Computed values

When AgGd₃GeS₇ [P6₃] is calculated with DFT-r2SCAN, the nearest neighbours (Ge–S) is 2.18 Å, the nearest neighbours (Ag–S) is 2.43 Å and the nearest neighbours (Gd–S) is 2.81 Å.

When CoCu₆O₈ [Fm3̄m] is calculated with r2SCAN+U, the nearest neighbours (Cu–O) is 1.89 Å and the nearest neighbours (Co–O) is 2.19 Å.